First-principles data

Ra2SrCl6 in Immm, #71 / r2SCAN meta-GGA / ε∞: 2.77
BP containing 10^20.4 Be atoms/cm³, grown at 725 °C and anion richness 0.4 (0 = anion-poor, 1 = anion-rich) / VASP (PBEsol with hybrid band edges) / common logarithm of the number of holes per cubic centimeter: 19.22 / EA − EV: 0.0792 eV / log10 of the compensating charge concentration in cm⁻³: 19.89 / μ − μ_sat: 0.735 eV
RhCo in R-3m, #166, (10-10) face, 6.1 Å film / r2SCAN meta-GGA / magnetization M: 1.54 μB per atom
Na3PO4 in Cc / r2SCAN meta-GGA / V/N: 12.6 Å³ per atom